We ran r2SCAN+rVV10 on PtSnS4 (P2/m) and found that its vibrational entropy (50 K) is 14.4 J/(mol K), its vibrational entropy (100 K) is 44.4 J/(mol K), its vibrational entropy (200 K) is 108.6 J/(mol K), its vibrational entropy (298 K) is 159.0 J/(mol K), its vibrational entropy (600 K) is 256.8 J/(mol K) and its vibrational entropy (1000 K) is 331.8 J/(mol K).